Calculated properties

| Formula | Symmetry | Functional | Result |
|---|---|---|---|
| monoclinic Zr-Ti-Ni compound ZrTiNi$_{2}$ | P2$_{1}$/m | r2SCAN meta-GGA | cell volume V 120.3 Å³; number of formula units Z 2 |
| Ti3MoAl2 | P-3m1 | EAM (force field) | cell volume V 106.1 Å³; number of formula units Z 1 |
| orthorhombic Mg$_{2}$ZrTiO$_{6}$ (magnesium zirconium titanium oxide) | Pmm2 | MACE-MPA-0+D3(BJ) (machine-learned potential) | cell volume V 137.2 Å³; number of atoms in the cell 10 |
| hexagonal HISSr | P6$_{3}$mc | HSE06 hybrid DFT | cell volume V 246.5 Å³; number of atoms in the cell 8 |
| tetragonal Br$_{2}$Cl$_{4}$Cs$_{2}$Te | I4/mmm | r2SCAN meta-GGA | cell volume V 621.5 Å³; number of formula units Z 2; volume per atom 34.53 Å³ |
| monoclinic Tl$_{2}$ScNpSe$_{4}$ (thallium scandium neptunium selenide) | P2/m | r2SCAN+rVV10 | cell volume V 223.0 Å³; number of formula units Z 1 |
| monoclinic BGa$_{4}$NP$_{4}$ | Cm | MACE-MPA-0 (machine-learned potential) | cell volume V (20 atoms) 338.7 Å³ |
| cubic Pt-Zn compound PtZn$_{7}$ | Fm-3m | SevenNet-l3i5 (machine-learned potential) | cell volume V (32 atoms) 475.4 Å³ |
| trigonal Ca$_{3}$Se$_{2}$Te | P-3m1 | r2SCAN meta-GGA | cell volume V 169.6 Å³; number of atoms in the cell 6 |
| alpha-europium(III) molybdate | - | r2SCAN meta-GGA | cell volume V (Z = 4) 946.6 Å³; volume per atom 13.92 Å³ |
| triclinic AsCdGePSn | P1 | r2SCAN meta-GGA | cell volume V (Z = 1) 120.7 Å³; volume per atom 24.14 Å³ |
| monoclinic AuCl$_{2}$IKRb$_{3}$ | Pm | GGA-PBEsol | cell volume V 306.8 Å³; number of atoms in the cell 8 |